DFT results

According to hybrid DFT (HSE06), CoNi₃Pd₂ [P2/m] (remark: doubtful) has a conventional cell volume of 77.78 Å³ and a number of formula units Z of 1.